Computed values

r2SCAN predicts that fcc terbium trihydride (TbH3) has an energy above hull of 75 meV/atom, a states at Fermi level of 0.06 per eV per atom, an unenhanced Sommerfeld coefficient of 0.56 mJ/(mol K²) and a density of 7.75 g/cm³. When TbH3 (hexagonal, P-3c1) is measured, the density is 6.81 g/cm³. r2SCAN gives tetragonal BaCu2Zn9 (I4_1/amd, #141) an energy above hull of 10 meV/atom, a cohesive energy of 2.12 eV/atom, a states at Fermi level of 0.30 per eV per atom, an unenhanced Sommerfeld coefficient of 8.4 mJ/(mol K²) and a density of 7.35 g/cm³. r2SCAN gives Zn2MnSe3 (Cc) a vibrational entropy (50 K) of 30.0 J/(mol K), a vibrational entropy (100 K) of 81.6 J/(mol K), a vibrational entropy (200 K) of 164.4 J/(mol K), a vibrational entropy (298 K) of 219.6 J/(mol K), a vibrational entropy (600 K) of 321.0 J/(mol K) and a vibrational entropy (1000 K) of 397.2 J/(mol K). PET-OMAD-S (machine-learned potential) predicts that zinc-blende CdSe (F-43m) has a mean linear thermal expansion coefficient at 300 K of 3.205 10⁻⁶/K, a mean Grüneisen parameter at 300 K of 0.347, a heat capacity at constant pressure at 300 K of 48.20 J/(mol K) and an entropy at 298.15 K of 86.52 J/(mol K). Measurements on CdSe (P63mc) find a linear thermal expansion coefficient of 3.8 10⁻⁶/K (300 K) and a heat capacity of 48.2 J/(mol K). Measurements on CdSe (hexagonal, P63mc) find a standard entropy of 83.3 J/(mol K) (298 K).